Calculated properties

At the r²SCAN+rVV10 level, Rb2InAlSe4 (space group Fddd) shows a volume of the unit cell of 2100 Å³, a number of formula units Z of 8 and a volume per atom of 32.82 Å³.
At the HSE06 level, Mg2Pd2Sn (space group Immm) shows a unit cell volume (Z = 2) of 187.6 Å³.
According to PET-OMat-S (machine-learned potential), Ge (space group Ia-3) has a unit cell volume of 348.8 Å³ and a number of atoms in the cell of 16.
At the r²SCAN level, Li2IrTeSe5 (space group P2_1/c) shows a unit cell volume of 773.6 Å³ and a number of atoms in the cell of 36.
At the HSE06+D3 level, CeB2O4Cl (space group P-1) shows a volume of the conventional unit cell (16 atoms) of 208.8 Å³ and a volume per atom of 13.05 Å³.
At the PET-MAD-S 1.6 (machine-learned potential) level, NbRuPtIr (space group P4mm) shows a volume of the unit cell of 60.89 Å³ and a number of formula units Z of 1.
According to r²SCAN, Ti6TaZn3Ga18 (space group R-3) has a volume of the unit cell (hexagonal axes, 84 atoms) of 1274 Å³.
At the GGA-PBEsol level, MgMnO2 (space group P2_1/m) shows a unit cell volume of 159.0 Å³ and a number of formula units Z of 4.